DFT results

Calculations on HgCd3S4 (space group P-43m) with r²SCAN+rVV10 and r²SCAN yield a strongest Raman line of 218 cm-1, a strongest Raman line percent of area of 66, a strongest Raman line efficiency of 420 ×10⁻⁹ per cm per sr, a total Raman efficiency of 640 ×10⁻⁹ per cm per sr and a mean electronic permittivity of 6.26. Calculations on clinopyroxene magnesium metagermanate (space group C2/c) with r2SCAN yield a strongest Raman line of 851 cm-1, a strongest Raman line percent of area of 36, a strongest Raman line efficiency of 100 ×10⁻⁹ per cm per sr, a total Raman efficiency of 290 ×10⁻⁹ per cm per sr and a mean electronic permittivity of 3.17. With r2SCAN, we obtain for ZrNbO4F (space group P2221) a strongest Raman line of 813 cm-1, a strongest Raman line percent of area of 30, a strongest Raman line efficiency of 520 ×10⁻⁹ per cm per sr, a total Raman efficiency of 1700 ×10⁻⁹ per cm per sr and a mean electronic permittivity of 4.27. Calculations on Cd2TeS (space group I-42d) with r²SCAN+rVV10 and r²SCAN yield a strongest Raman line of 125 cm-1, a strongest Raman line percent of area of 46, a strongest Raman line efficiency of 500 ×10⁻⁹ per cm per sr, a total Raman efficiency of 1100 ×10⁻⁹ per cm per sr and a mean electronic permittivity of 6.61. With r2SCAN, we obtain for BaBeSiO4 (space group Cm) a strongest Raman line of 977 cm-1, a strongest Raman line percent of area of 17, a strongest Raman line efficiency of 14 ×10⁻⁹ per cm per sr, a total Raman efficiency of 82 ×10⁻⁹ per cm per sr and a mean electronic permittivity of 2.82.